formula	symmetry	method	result
VSi2	Fddd	r²SCAN	cell volume 300.0 Å³; number of formula units Z 8
CSi2	C2/m	GGA-PBE	cell volume 161.6 Å³; number of atoms in the cell 12
TlCu2BSe4	I-4	GGA-PBEsol	cell volume (Z = 2) 330.4 Å³; volume per atom 20.65 Å³
Cs2FeVO5	Ima2	r²SCAN+U	cell volume (Z = 4) 726.5 Å³
SnGe4SSe4	R3m	SevenNet-l3i5 (machine-learned potential)	cell volume (hexagonal axes, 30 atoms) 736.0 Å³
Co4YSi2	P4_2/mnm	r²SCAN	cell volume (14 atoms) 186.8 Å³; volume per atom 13.34 Å³
AuBaSi2P3	P2_1/m	r²SCAN	cell volume 330.3 Å³; number of atoms in the cell 14
MgCd5Te5S	Cm	GGA-PBEsol	cell volume 624.9 Å³; number of formula units Z 2; volume per atom 26.04 Å³
PbK2P3	R-3m	r²SCAN	cell volume (hexagonal axes, Z = 3) 433.1 Å³
ZnMg3CdO5	Cm	GGA-PBE	cell volume 261.1 Å³; number of formula units Z 2; volume per atom 13.05 Å³
Mn3GeC	Pm-3m	GGA-PBE	cell volume 54.78 Å³; number of formula units Z 1
Sr2SeI2	R-3m	HSE06+D3	cell volume (hexagonal axes, 15 atoms) 591.1 Å³
BiMgCaI	R-3m	PBEsol+D3	cell volume (hexagonal axes) 786.7 Å³; number of atoms in the cell 24
FeCo	Pm-3m	GGA-PBEsol	cell volume (Z = 1) 21.89 Å³
MoRb2S3	P-1	r²SCAN+rVV10	cell volume (12 atoms) 365.8 Å³
MnHf3Sc3TeSe	P-6	rVV10	cell volume 186.8 Å³; number of atoms in the cell 9
Hf2RhIrBi2	P-4m2	r²SCAN+rVV10	cell volume 129.5 Å³; number of atoms in the cell 6; volume per atom 21.58 Å³
Ag4Cd3Mg	Im-3m	GGA-PBEsol	cell volume (16 atoms) 288.5 Å³
rock-salt GaTe	Fm-3m	LDA	cell volume 189.0 Å³; number of atoms in the cell 8
FeNbP	Pnma	PET-OMat-S (machine-learned potential)	cell volume 154.3 Å³; number of atoms in the cell 12; volume per atom 12.86 Å³
Sn4In7CoMg4As16	I-4	r²SCAN+rVV10	cell volume (64 atoms) 1736 Å³
ZnSiN2	R3m	GGA-PBEsol	cell volume (hexagonal axes, 12 atoms) 125.5 Å³
TaNb2	C2/m	r²SCAN	cell volume (Z = 2) 108.1 Å³
ZrMgLi2S4	P2/m	PET-MAD-S 1.6 (machine-learned potential)	cell volume 143.2 Å³; number of formula units Z 1